[GGA-PBEsol] rhombohedral Sc6C3N2 (R-3m, #166): volume of the unit cell (hexagonal axes) = 492.1 Å³, number of formula units Z = 3, volume per atom = 14.91 Å³
[r²SCAN+rVV10] scheelite-type MoCaO4 (I4_1/a, #88): volume of the conventional unit cell = 306.0 Å³, number of atoms in the cell = 24
[GGA-PBEsol] cubic Ti3Ge (Pm-3m, #221): cell volume (Z = 1) = 62.05 Å³
[TM] Ir7In (Fm-3m): cell volume V (Z = 4) = 467.5 Å³, volume per atom = 14.61 Å³
[MACE-MPA-0 (machine-learned potential)] tetragonal Cu4Sc3 (I4/mmm, #139): volume of the unit cell = 231.5 Å³, number of atoms in the cell = 14, volume per atom = 16.54 Å³
[MACE-MPA-0 (machine-learned potential)] rhombohedral ZnLi4P2 (R-3m, #166): unit cell volume (hexagonal axes, 21 atoms) = 380.1 Å³, volume per atom = 18.10 Å³
[optB86b-vdW] LaZrSi (P4/nmm): conventional cell volume = 146.5 Å³, number of formula units Z = 2
[GGA-PBEsol] rhombohedral Co4GeSi3 (R3, #146): unit cell volume (hexagonal axes) = 263.3 Å³, number of formula units Z = 3